DFT results

Calculations on VSTe in I212121 with r2SCAN meta-GGA yield a conventional cell volume of 352.0 Å³ and a number of formula units Z of 4.
Calculations on Ba$_{5}$SnS$_{6}$ in No. 12 with PET-OMat-S (machine-learned potential) yield a unit cell volume (24 atoms) of 774.2 Å³ and a volume per atom of 32.26 Å³.